Computed values

formula; space group; method; remark; result
MgS3Sr2; Pnma, #62; r²SCAN; -; "E above hull 58 meV/atom; cohesive energy E_c 4.50 eV/atom; ρ 3.32 g/cm³"
LiPmTe2; R-3m, #166; r2SCAN+rVV10; 4f levels left out; "calculated smallest direct band-gap energy E_g,dir 2.21 eV; calculated band gap with SOC 0.78 eV; calculated minimum direct band gap with spin-orbit coupling 1.94 eV"
Ce2Cs2S6U; C2/m, #12; r2SCAN+rVV10; -; average electron effective mass 19.00 m_e
Ca3AuAl3Ge2; P-62m; SOGGA; -; mean atomic volume 20 Å³/atom